Simulation summary

amorphous SnO2, C on O's site, mean over sites
functional: r2SCAN
remark: the same calculation in HSE06 failed its lab check; a learned potential made the glass
(2+/0) transition level above the valence band: 1.95 eV

AsInTeZn in No. 160, Vac_Te defect
functional: r2SCAN+rVV10 with HSE06 band edges
remark: further charges may be stable
(2+/0) transition level above the valence band: 0.59 eV
(2+/0) transition level below the conduction band: 0.42 eV

Hf3N2O3 in No. 8, Hf_i defect
functional: r2SCAN with HSE06 band edges
(4+/3+) transition level above the valence band: 2.59 eV
(4+/3+) transition level below the conduction band: 1.84 eV
(3+/2+) triple donor level above the valence band: 2.94 eV
(3+/2+) triple donor level below the conduction band: 1.49 eV

BaTe4O9 in C2/c, interstitial Te
functional: r2SCAN with HSE06 band edges
remark: further charges may be stable
(0/2−) transition level above the valence band: 2.78 eV
(0/2−) transition level below the conduction band: 1.52 eV
(2−/4−) transition level above the valence band: 3.56 eV
(2−/4−) transition level below the conduction band: 0.74 eV

MgZnSeS in P3m1, Al on Mg's site
functional: HSE06
(1+/0) donor level above the valence band: 2.81 eV
donor ionization energy (1+/0): 0.04 eV

wurtzite OZn, nearest-neighbor N_O–S_O pair
functional: PBE0
remark: N_O–S_O can rearrange into a lower defect
(3+/2+) triple donor level above the valence band: 0.78 eV
(2+/1+) double donor level above the valence band: 0.95 eV
(1+/0) donor level above the valence band: 1.31 eV
acceptor ionization energy (0/1−): 1.99 eV

CaS4Sc2 in No. 62, Ca_i defect
functional: r2SCAN with HSE06 band edges
remark: further charges may be stable
(2+/1+) double donor level above the valence band: 2.17 eV
(2+/1+) double donor level below the conduction band: 0.10 eV
(1+/0) donor level above the valence band: 2.24 eV
donor ionization energy (1+/0): 0.02 eV

CaS4Y2 in No. 62, Vac_Y defect, 4c lattice site at (0.39, 0.25, 0.92) in reduced coordinates
functional: HSE06
(1−/3−) transition level above the valence band: 1.17 eV
(1−/3−) transition level below the conduction band: 1.29 eV

AgBSe2 in No. 122, As_Se defect
functional: HSE06
acceptor ionization energy (0/1−): 0.96 eV
(0/1−) acceptor level below the conduction band: 1.66 eV

scheelite-type CrO4Sr, H_i defect
functional: DD-RSH-CAM
(1+/0) donor level above the valence band: 2.33 eV
donor ionization energy (1+/0): 3.34 eV

Ag4SiO4 in P42/n, Sr on Ag's site
functional: r2SCAN with HSE06 band edges
remark: further charges may be stable
(1+/1−) transition level above the valence band: 1.68 eV
(1+/1−) transition level below the conduction band: 0.17 eV

CaGa2O4 in No. 33, Vac_Ga defect, Wyck. 4a, frac. coords. 0.15 0.24 0.35
functional: r2SCAN with HSE06 band edges
remark: further charges may be stable
(3+/2+) triple donor level above the valence band: 0.46 eV
(3+/2+) triple donor level below the conduction band: 4.41 eV
(2+/1+) double donor level above the valence band: 1.08 eV
(2+/1+) double donor level below the conduction band: 3.79 eV
(1+/1−) transition level above the valence band: 2.33 eV
(1+/1−) transition level below the conduction band: 2.54 eV

GeO in Pca21, O vacancy
functional: DD-RSH-CAM
(2+/1+) double donor level above the valence band: 0.26 eV
(2+/1+) double donor level below the conduction band: 2.99 eV
(1+/0) donor level above the valence band: 0.81 eV
donor ionization energy (1+/0): 2.44 eV
(0/2−) transition level above the valence band: 2.19 eV
(0/2−) transition level below the conduction band: 1.05 eV

zinc-blende GaP in F-43m, N on P's site next to Si on Ga's site
functional: HSE06
(1+/0) donor level above the valence band: 1.77 eV
donor ionization energy (1+/0): 0.47 eV
acceptor ionization energy (0/1−): 1.83 eV
(0/1−) acceptor level below the conduction band: 0.40 eV

Ba6Nb4O18Sn in No. 166, H_i defect
functional: r2SCAN with HSE06 band edges
(1+/0) donor level above the valence band: 3.98 eV
donor ionization energy (1+/0): 0.78 eV

beta-PbO in Pbcm, Tl on Pb's site
functional: HSE06
(1+/1−) transition level above the valence band: 0.98 eV
(1+/1−) transition level below the conduction band: 1.97 eV

BiO4V in No. 60, interstitial vanadium
functional: r2SCAN with HSE06 band edges
remark: further charges may be stable
(5+/4+) transition level above the valence band: 1.56 eV
(5+/4+) transition level below the conduction band: 2.17 eV
(4+/3+) transition level above the valence band: 2.05 eV
(4+/3+) transition level below the conduction band: 1.69 eV
(3+/2+) triple donor level above the valence band: 2.57 eV
(3+/2+) triple donor level below the conduction band: 1.16 eV

Fr2O12W3Zr in No. 5, H_i defect
functional: r2SCAN with HSE06 band edges
remark: further charges may be stable
(1+/0) donor level above the valence band: 3.46 eV
donor ionization energy (1+/0): 0.92 eV

ordered Hf0.5Zr0.5O2 in No. 7, nearest-neighbor Sc_Hf–Sr_Hf pair, ordered mixed crystal
functional: HSE06
acceptor ionization energy (0/1−): 0.86 eV
(0/1−) acceptor level below the conduction band: 4.72 eV
(1−/3−) transition level above the valence band: 1.60 eV
(1−/3−) transition level below the conduction band: 3.98 eV

corundum-type Mg4Nb2O9, Dy_Mg defect, Wyckoff position 4d (1/3, 2/3, 0.31)
functional: r2SCAN with HSE06 band edges
remark: further charges may be stable; 4f levels left out
(1+/0) donor level above the valence band: 4.33 eV
donor ionization energy (1+/0): 0.95 eV

CoS3Sb in No. 62, N_S defect, 4c lattice site at (0.28, 0.25, 0.21) in reduced coordinates
functional: r2SCAN with HSE06 band edges
acceptor ionization energy (0/1−): 0.01 eV
(0/1−) acceptor level below the conduction band: 1.04 eV

AgSe2Tm in No. 19, Se_i defect
functional: r2SCAN with HSE06 band edges
remark: 4f levels left out
(0/2−) transition level above the valence band: 1.26 eV
(0/2−) transition level below the conduction band: 0.79 eV

ordered Ge0.1875Si0.8125 in No. 1, Vac_Si defect, Wyck. 1a, frac. coords. 0.5 0.56 0.81
functional: HSE06
remark: further charges may be stable
(1+/0) donor level above the valence band: 0.31 eV
donor ionization energy (1+/0): 0.79 eV
acceptor ionization energy (0/1−): 0.67 eV
(0/1−) acceptor level below the conduction band: 0.43 eV

monoclinic Dy2O3 in C2/m, C on O's site, site 2a at 0 0 0
functional: HSE06
remark: 4f levels left out
(4+/3+) transition level above the valence band: 2.29 eV
(4+/3+) transition level below the conduction band: 3.27 eV
acceptor ionization energy (0/1−): 2.86 eV
(0/1−) acceptor level below the conduction band: 2.70 eV
(1−/2−) double acceptor level above the valence band: 3.52 eV
(1−/2−) double acceptor level below the conduction band: 2.03 eV

MgCdSi2P4 in I-4, Co on Mg's site
functional: r2SCAN with HSE06 band edges
(1+/0) donor level above the valence band: 0.26 eV
donor ionization energy (1+/0): 1.85 eV
acceptor ionization energy (0/1−): 1.59 eV
(0/1−) acceptor level below the conduction band: 0.53 eV

ordered Ga0.875Al0.125As in No. 216, Si_Ga defect, Wyck. 4a, frac. coords. 0 0 0
functional: HSE06
remark: further charges may be stable
(1+/0) donor level above the valence band: 1.46 eV
donor ionization energy (1+/0): 0.00 eV

Cl2O2U in No. 62, Cl_i defect
functional: r2SCAN with HSE06 band edges
remark: further charges may be stable
(3+/1+) transition level above the valence band: 0.05 eV
(3+/1+) transition level below the conduction band: 3.39 eV
(1+/1−) transition level above the valence band: 1.91 eV
(1+/1−) transition level below the conduction band: 1.52 eV

Nb2SiTe4 in No. 14, Br_Te defect, reduced coordinates (0.12, 0.73, 0.88), position 4e
functional: r2SCAN+rVV10 with HSE06 band edges
(1+/0) donor level above the valence band: 0.24 eV
donor ionization energy (1+/0): 0.14 eV

WO3 glass, Ce_W defect, mean value for the sites sampled
functional: HSE06
remark: this method failed its lab check; a learned potential made the glass
acceptor ionization energy (0/1−): 2.36 eV
(0/1−) acceptor level below the conduction band: 1.41 eV
(1−/2−) double acceptor level above the valence band: 1.29 eV
(1−/2−) double acceptor level below the conduction band: 2.47 eV
(2−/3−) triple acceptor level above the valence band: 3.04 eV
(2−/3−) triple acceptor level below the conduction band: 0.73 eV

AlCl6I in No. 4, Vac_Cl defect, Wyck. 2a, frac. coords. 0.2 0.04 0.32
functional: r2SCAN+rVV10 with HSE06 band edges
(1+/0) donor level above the valence band: 1.25 eV
donor ionization energy (1+/0): 2.17 eV
acceptor ionization energy (0/1−): 1.26 eV
(0/1−) acceptor level below the conduction band: 2.17 eV

ordered InAs0.75P0.25 in No. 215, P_In defect
functional: DD-RSH-CAM
(2+/1+) double donor level above the valence band: 0.70 eV
(2+/1+) double donor level below the conduction band: 0.02 eV
(1+/0) donor level above the valence band: 0.71 eV
donor ionization energy (1+/0): 0.00 eV

AlN in No. 216, Al_N defect
functional: HSE06
remark: further charges may be stable
(4+/3+) transition level above the valence band: 2.19 eV
(4+/3+) transition level below the conduction band: 2.37 eV
(3+/2+) triple donor level above the valence band: 2.64 eV
(3+/2+) triple donor level below the conduction band: 1.92 eV
(2+/1+) double donor level above the valence band: 3.34 eV
(2+/1+) double donor level below the conduction band: 1.22 eV